Calculated properties

formula; space group; functional; result
AlNZr2 MAX phase; -; r2SCAN; cell volume (8 atoms) 131.2 Å³
CoMo3Ni2Pt2; Pmmm, orthorhombic; PET-OMat-S (machine-learned potential); "cell volume V 109.6 Å³; number of formula units Z 1"
CsGa2H8Li; R-3, rhombohedral; r2SCAN; "cell volume V (hexagonal axes, 36 atoms) 548.6 Å³; volume per atom 15.24 Å³"
bcc Ru; -; PBE; "volume of the unit cell 28.46 Å³; number of atoms in the cell 2"
Al2AsBP2; I-4m2, tetragonal; LDA; "unit cell volume (12 atoms) 210.2 Å³; volume per atom 17.51 Å³"
galena (PbS); Fm-3m, cubic; PBE; "volume of the conventional unit cell 216.7 Å³; number of atoms in the cell 8; volume per atom 27.09 Å³"
Ti2TaSi5Ge; P1; HSE03; "cell volume 129.2 Å³; number of atoms in the cell 9"
BiInTi6; Pm-3, cubic; r2SCAN; "conventional cell volume 146.1 Å³; number of atoms in the cell 8"
AlGa2In2P5; R3m, rhombohedral; PBE; "cell volume (hexagonal axes) 689.6 Å³; number of formula units Z 3; volume per atom 22.99 Å³"
Ra2SbI; R-3m; r2SCAN+rVV10; "unit-cell volume (hexagonal axes) 591.0 Å³; number of formula units Z 3; volume per atom 49.25 Å³"
Cl6Na2Sn; R-3, rhombohedral; r2SCAN+rVV10; "unit cell volume (hexagonal axes, Z = 3) 681.2 Å³; volume per atom 25.23 Å³"
AuGa3Zr2; R-3m, rhombohedral; r2SCAN; "cell volume (hexagonal axes) 313.6 Å³; number of formula units Z 3"